Computed values

| formula | symmetry | functional | result |
|---|---|---|---|
| TaNbIr8 | #38 | revTPSS | unit cell volume (20 atoms) 290.2 Å³ |
| AgGe2Te3 | C2/c | PBEsol | volume of the unit cell 591.4 Å³; number of formula units Z 4; volume per atom 24.64 Å³ |